Calculated properties

Crystal  Space group  Case  Theory  Result
Ti3AgCu4  Pmm2, No. 25  neutral titanium-site vacancy (next to 8 Cu and 4 Ti), 32-atom supercell  DFT-PBEsol  electronic DOS in a window of about ±0.4 eV centered on the Fermi energy 0.860 states/eV per atom
Zr4GeP2  P21/m  -  r²SCAN+rVV10  electronic DOS in a window of about ±0.4 eV centered on the Fermi energy 0.445 states/eV per atom
Ti4V3C2N5  P-1  neutral Ti vacancy (site 1 of 2), 28-atom cell  r²SCAN+D3(BJ)  electronic DOS in a window of about ±0.4 eV centered on the Fermi energy 0.398 states/eV per atom
AlB2-type MoB2  -  -  mTASK  electronic DOS in a window of about ±0.4 eV centered on the Fermi energy 0.440 states/eV per atom
CaMg2PdPt  Cmcm, No. 63  -  N12  electronic DOS in a window of about ±0.4 eV centered on the Fermi energy 0.366 states/eV per atom; ΔE_mix vs. I4/mmm CaMg2Pt2 and I4/mmm CaMg2Pd2 -1.439 meV atom⁻¹
Pd6NiCu  C2/m, No. 12  -  DFT-HSE06  electronic DOS in a window of about ±0.4 eV centered on the Fermi energy 0.502 states/eV per atom; near-EF spin polarization -49.76 %; largest on-site spin moment 1.577 μB
YPt2Zn3  Cmmm  -  DFT-r2SCAN  electronic DOS in a window of about ±0.4 eV centered on the Fermi energy 0.441 states/eV per atom; highest zone-center phonon frequency of the computed cell 256.8 cm⁻¹
Ca3Pd4Al4  I-42m, No. 121  neutral palladium-site vacancy, 33-atom supercell  DFT-HSE06  electronic DOS in a window of about ±0.4 eV centered on the Fermi energy 0.384 states/eV per atom
La2Pd3CuAl4  P-4m2  Li substituting for Pd (4-fold site), 1 in 12  r²SCAN+rVV10  electronic DOS in a window of about ±0.4 eV centered on the Fermi energy 0.676 states/eV per atom
FePdNi  I4mm  neutral Ni-on-Fe antisite, 27-atom cell  DFT-r2SCAN  electronic DOS in a window of about ±0.4 eV centered on the Fermi energy 0.691 states/eV per atom; near-EF spin polarization -57.40 %; total spin magnetic moment of the cell 35.26 μB; largest on-site spin moment 3.278 μB
MoPt2Co  Cmcm, No. 63  -  SOGGA11  electronic DOS in a window of about ±0.4 eV centered on the Fermi energy 1.063 states/eV per atom; near-EF spin polarization -14.70 %; largest on-site spin moment 0.641 μB
Ti5NbRu6  Immm, No. 71  -  r²SCAN+SOC  electronic DOS in a window of about ±0.4 eV centered on the Fermi energy 0.402 states/eV per atom